Q: What does hybrid DFT (HSE06) give for Ti2V3W [R-3m]?
A: The conventional cell volume (hexagonal axes) is 272.3 Å³ and the number of atoms in the cell is 18.

Task: estimate the DFT-PBEsol result for MgLaLuSe4 [I4mm].
Answer: conventional cell volume (14 atoms) 346.3 Å³